Computed values

Q: What does r2SCAN+U give for NaCuMnCl₆ (P312)?
A: The ΔE_hull is 38 meV per atom, the density of states at the Fermi level is 0.30 per eV per atom, the unrenormalized Sommerfeld coefficient γ0 is 6.39 mJ/(mol K²) and the volumetric mass density is 2.82 g/cm3.

Q: What does r2SCAN+rVV10 give for Ba₂MnSnTe₅ (Cmc2₁)?
A: The ΔE_hull is 52 meV per atom, the crystal binding energy relative to isolated atoms is 3.76 eV/atom, the density of states at the Fermi level is 0.08 per eV per atom, the unrenormalized Sommerfeld coefficient γ0 is 1.62 mJ/(mol K²), the volumetric mass density is 5.66 g/cm3 and the formation enthalpy with spin-orbit coupling is -1.100 eV/atom.

Task: estimate the r2SCAN+rVV10 result for La₃BiNSe (P2₁/m).
Answer: ΔE_hull 117 meV per atom, crystal binding energy relative to isolated atoms 5.44 eV/atom, density of states at the Fermi level 0.49 per eV per atom, unrenormalized Sommerfeld coefficient γ0 6.90 mJ/(mol K²), volumetric mass density 6.41 g/cm3 and formation enthalpy with spin-orbit coupling -1.651 eV/atom

Q: What does r²SCAN give for La4Ga3 (R-3m)?
A: The ΔE_hull is 111 meV per atom, the crystal binding energy relative to isolated atoms is 3.97 eV/atom, the density of states at the Fermi level is 1.13 per eV per atom, the unrenormalized Sommerfeld coefficient γ0 is 18.62 mJ/(mol K²) and the volumetric mass density is 6.13 g/cm3.

Task: estimate the r²SCAN result for YbHg₃ (P6₃/mmc).
Answer: ΔE_hull 0.0 meV per atom, crystal binding energy relative to isolated atoms 1.29 eV/atom, density of states at the Fermi level 0.54 per eV per atom, unrenormalized Sommerfeld coefficient γ0 5.04 mJ/(mol K²), volumetric mass density 13.44 g/cm3 and formation enthalpy with spin-orbit coupling -0.481 eV/atom

Task: estimate the r²SCAN result for RhPtCu₂ (R3̄m).
Answer: ΔE_hull 74 meV per atom, crystal binding energy relative to isolated atoms 4.78 eV/atom, density of states at the Fermi level 0.89 per eV per atom, unrenormalized Sommerfeld coefficient γ0 8.44 mJ/(mol K²), volumetric mass density 13.32 g/cm3 and formation enthalpy with spin-orbit coupling -0.048 eV/atom

Task: estimate the r2SCAN+rVV10 result for NaTlSbBr₆ (P312).
Answer: ΔE_hull 58 meV per atom, crystal binding energy relative to isolated atoms 2.56 eV/atom, density of states at the Fermi level 0.50 per eV per atom, unrenormalized Sommerfeld coefficient γ0 10.53 mJ/(mol K²), volumetric mass density 4.53 g/cm3 and formation enthalpy with spin-orbit coupling -0.858 eV/atom

Task: estimate the r2SCAN+rVV10 result for InBi₂ (I4/mmm).
Answer: ΔE_hull 136 meV per atom, crystal binding energy relative to isolated atoms 2.47 eV/atom, density of states at the Fermi level 0.42 per eV per atom, unrenormalized Sommerfeld coefficient γ0 3.00 mJ/(mol K²), volumetric mass density 9.72 g/cm3 and formation enthalpy with spin-orbit coupling 0.098 eV/atom

Q: What does r²SCAN give for Ru₂TaGe (I4/mmm)?
A: The ΔE_hull is 33 meV per atom, the crystal binding energy relative to isolated atoms is 6.51 eV/atom, the density of states at the Fermi level is 0.34 per eV per atom, the unrenormalized Sommerfeld coefficient γ0 is 3.16 mJ/(mol K²), the volumetric mass density is 12.91 g/cm3 and the formation enthalpy with spin-orbit coupling is -0.401 eV/atom.

Q: What does r²SCAN give for Bi₂GaO₅ (C2/c)?
A: The ΔE_hull is 87 meV per atom, the crystal binding energy relative to isolated atoms is 4.09 eV/atom, the density of states at the Fermi level is 0.08 per eV per atom, the unrenormalized Sommerfeld coefficient γ0 is 1.60 mJ/(mol K²), the volumetric mass density is 7.61 g/cm3 and the formation enthalpy with spin-orbit coupling is -1.272 eV/atom.

Task: estimate the r²SCAN result for Mn₂₄Co₅ (P1).
Answer: ΔE_hull 201 meV per atom, crystal binding energy relative to isolated atoms 3.40 eV/atom, density of states at the Fermi level 0.57 per eV per atom, unrenormalized Sommerfeld coefficient γ0 38.9 mJ/(mol K²) and volumetric mass density 6.91 g/cm3

Q: What does r²SCAN give for YNb2Pd9 (P4/mmm)?
A: The ΔE_hull is 62 meV per atom, the crystal binding energy relative to isolated atoms is 5.02 eV/atom, the density of states at the Fermi level is 0.63 per eV per atom, the unrenormalized Sommerfeld coefficient γ0 is 17.9 mJ/(mol K²) and the volumetric mass density is 10.72 g/cm3.